* TiMoTaC3 (C2/m, no. 12): HSE06 D(E) averaged from about 0.4 eV below to about 0.4 eV above EF 0.291 states/eV per atom
* La5Ru2 (P-1, no. 2), iridium replacing ruthenium (Ir_Ru), 1 in 8: PBEsol D(E) averaged from about 0.4 eV below to about 0.4 eV above EF 1.006 states/eV per atom
* CsUTiTe5 (Pmma): PBEsol+SOC D(E) averaged from about 0.4 eV below to about 0.4 eV above EF 0.884 states/eV per atom, largest local magnetic moment (spin contribution) 1.294 μ_B, maximum magnitude of the site-projected orbital moment 1.758 μ_B
* Ti2Si2O7 (C2/m, no. 12), +0.75% uniaxial strain along [010]: MS-B86bl D(E) averaged from about 0.4 eV below to about 0.4 eV above EF 0.280 states/eV per atom, spin polarisation in the vicinity of the Fermi level 99.70 %, largest local magnetic moment (spin contribution) 0.898 μ_B
* La4SbSe2S (Imma, no. 74), neutral antimony-on-sulfur antisite defect (Sb_S), 32-atom cell: r²SCAN D(E) averaged from about 0.4 eV below to about 0.4 eV above EF 0.493 states/eV per atom
* ordered Si0.5Ge0.25Sn0.25 (Pmm2, no. 25), neutral tin-on-silicon antisite defect (Sn_Si) (site 2 of 4), 32-atom cell: r²SCAN D(E) averaged from about 0.4 eV below to about 0.4 eV above EF 0.075 states/eV per atom
* Ag3SbO4 (C2/c, no. 15), on the lattice of Ag3AsO4: BEEF-vdW D(E) averaged from about 0.4 eV below to about 0.4 eV above EF 0.245 states/eV per atom
* Y2Ir3Zn (R-3m, no. 166), neutral iridium-on-zinc antisite defect (Ir_Zn), 24-atom cell: MGGAC D(E) averaged from about 0.4 eV below to about 0.4 eV above EF 0.628 states/eV per atom
* MnFe2Pd4Ni5 (P4/mmm, no. 123), platinum replacing nickel (Pt_Ni) (next to 4 Mn and 8 Ni), 20% Pt: PBEsol D(E) averaged from about 0.4 eV below to about 0.4 eV above EF 0.830 states/eV per atom, spin polarisation in the vicinity of the Fermi level -33.66 %, net spin magnetic moment per cell 14.01 μ_B, largest local magnetic moment (spin contribution) 3.451 μ_B
* Re3Pd5 (Cmmm, no. 65): PBEsol D(E) averaged from about 0.4 eV below to about 0.4 eV above EF 1.156 states/eV per atom
* Hf2SnSe4Te2 (P3m1), La substituting for Hf (next to 6 Se), 1 in 8: r²SCAN+D3(BJ) D(E) averaged from about 0.4 eV below to about 0.4 eV above EF 0.232 states/eV per atom
* Fe2Pt9Au (P4/mmm, no. 123), aluminum replacing platinum (Al_Pt) (site 3 of 4), 1 in 36: r²SCAN D(E) averaged from about 0.4 eV below to about 0.4 eV above EF 0.697 states/eV per atom, spin polarisation in the vicinity of the Fermi level -14.06 %, net spin magnetic moment per cell 38.8 μ_B, largest local magnetic moment (spin contribution) 3.580 μ_B
* NiZnAs (F-43m, no. 216), silver replacing nickel (Ag_Ni), 1 in 8: PBEsol D(E) averaged from about 0.4 eV below to about 0.4 eV above EF 0.354 states/eV per atom
* ordered Mg6ZnIn1.5Ga0.5 (P-6, no. 174), +3% biaxial strain in the (10-10) plane, other dimensions held: rMS-RPBEl D(E) averaged from about 0.4 eV below to about 0.4 eV above EF 0.402 states/eV per atom
* Si3GeSn2 (P3m1, no. 156): r²SCAN D(E) averaged from about 0.4 eV below to about 0.4 eV above EF 0.148 states/eV per atom
* TiNbWAl (F-43m, no. 216), neutral titanium-on-tungsten antisite defect (Ti_W), 32-atom cell: TPSS D(E) averaged from about 0.4 eV below to about 0.4 eV above EF 0.716 states/eV per atom
* CrB-type YGe (Cmcm, no. 63): mBEEF D(E) averaged from about 0.4 eV below to about 0.4 eV above EF 0.487 states/eV per atom
* AuCu14Zn (Amm2, no. 38), neutral nitrogen interstitial (N_i), 48-atom cell: r²SCAN+SOC D(E) averaged from about 0.4 eV below to about 0.4 eV above EF 0.282 states/eV per atom
* CuGa4Al (I4/mcm, no. 140): BEEF-vdW D(E) averaged from about 0.4 eV below to about 0.4 eV above EF 0.311 states/eV per atom
* Zr2V2S7Se (Cm), on the lattice of Zr2Sn2S7Se: PBEsol D(E) averaged from about 0.4 eV below to about 0.4 eV above EF 0.364 states/eV per atom, spin polarisation in the vicinity of the Fermi level 76.84 %, largest local magnetic moment (spin contribution) 1.152 μ_B
* Pd9Al2Bi (P4/mmm), neutral Pd-on-Al antisite, 48-atom cell: HSE03 D(E) averaged from about 0.4 eV below to about 0.4 eV above EF 0.473 states/eV per atom
* Au4Ga3Sn3 (P3m1, no. 156): r²SCAN (remark: doubtful) D(E) averaged from about 0.4 eV below to about 0.4 eV above EF 0.338 states/eV per atom
* Fe3Co2Pt7Ni2 (P4/mmm, no. 123): HSE06 D(E) averaged from about 0.4 eV below to about 0.4 eV above EF 0.406 states/eV per atom, spin polarisation in the vicinity of the Fermi level -49.07 %, largest local magnetic moment (spin contribution) 3.552 μ_B
* Si3Sb4 (Fd-3m, no. 227): SCAN D(E) averaged from about 0.4 eV below to about 0.4 eV above EF 0.579 states/eV per atom
* ZrGaAl2 (I4/mmm), neutral Ga-on-Al antisite, 36-atom cell: PBEsol D(E) averaged from about 0.4 eV below to about 0.4 eV above EF 0.328 states/eV per atom
* Zr3AlS (Cmcm, no. 63), neutral aluminum-on-zirconium antisite defect (Al_Zr) (15-fold site), 30-atom cell: PBEsol D(E) averaged from about 0.4 eV below to about 0.4 eV above EF 0.667 states/eV per atom
* Sc3Ir2NiSn3 (P-62m, no. 189), indium replacing tin (In_Sn), 16.7% In: r²SCAN D(E) averaged from about 0.4 eV below to about 0.4 eV above EF 0.381 states/eV per atom
* NiAs-type AlAs: r²SCAN (remark: doubtful) D(E) averaged from about 0.4 eV below to about 0.4 eV above EF 0.181 states/eV per atom
* rock-salt TiC: HSE06 D(E) averaged from about 0.4 eV below to about 0.4 eV above EF 0.099 states/eV per atom
* Ti3Pd5 (P4/mmm, no. 123), niobium replacing palladium (Nb_Pd) (next to 9 Pd and 5 Ti), 1 in 20: HISS D(E) averaged from about 0.4 eV below to about 0.4 eV above EF 0.463 states/eV per atom
* LaCo2Ge2 (I4/mmm, no. 139): LDA+U D(E) averaged from about 0.4 eV below to about 0.4 eV above EF 0.863 states/eV per atom
* Sc3SeS2 (Cmcm): PBEsol D(E) averaged from about 0.4 eV below to about 0.4 eV above EF 0.634 states/eV per atom, G_VRH 61.09 GPa, Hill-averaged Young's modulus 152.7 GPa, largest normal-mode wavenumber at the simulation cell's Brillouin-zone center 306.8 1/cm, formation energy referenced to the P63/mmc phases of ScS and ScSe 10.35 meV per atom, Poisson's ratio νH in the Hill approximation 0.249